DFT results

At the r²SCAN+rVV10 level, KReN₂ [No. 194] shows a total magnetic moment of 0.00 μB per formula unit.

According to r²SCAN+rVV10, niobium tetrafluoride (NbF₄) [No. 12] has a net magnetic moment of 0.00 μB per formula unit.

At the HSE06 level, mullite-type Bi₂Fe₄O₉ shows a total magnetic moment per formula unit of 0.00 μB.

At the r²SCAN+rVV10 level, Zr₅Cr [No. 123] (remark: other calculations of this phase find no net moment) shows a total magnetization of 2.62 μB per formula unit.

According to r²SCAN+rVV10, ScTaO₃S [No. 129] has a total spin moment per formula unit of 0.00 μB.

At the vdW-DF-C09 level, La₂FeGaC [No. 123] (remark: another spin order may be lower) shows a total magnetization of 0.66 μB per formula unit.

According to r2SCAN, Heusler Ni2MnSb [Fm-3m] has a net magnetic moment of 4.33 μB/formula unit.

According to r2SCAN, K₂CaNiF₆ [No. 225] has a magnetic moment of 0.00 μB per formula unit.

According to r²SCAN+rVV10, MoBr₂F₂ [No. 64] has a magnetic moment per formula unit of 0.00 μB.

At the r2SCAN level, NaFeS₂ [No. 15] shows a magnetic moment per formula unit of 0.00 μB.

At the r²SCAN+rVV10 level, YAl₃C₃ [No. 194] shows a net moment of 0.00 μB/formula unit.

According to r2SCAN, Ga₂Sn₂Se₅ [No. 33] has a total magnetic moment per formula unit of 0.00 μB.

According to r²SCAN+rVV10, Ba₄SI₃ [No. 166] has a total spin moment of 0.00 μB/formula unit.

According to r2SCAN, CsAc₂CuSeS₃ [No. 63] has a total magnetic moment of 0.00 μB/formula unit.

At the r2SCAN level, TaPd₂ [No. 71] shows a total magnetization of 0.00 μB per formula unit.

At the r2SCAN level, CeBiSe2F2 [R-3m] shows a total magnetization per formula unit of 1.00 μ_B.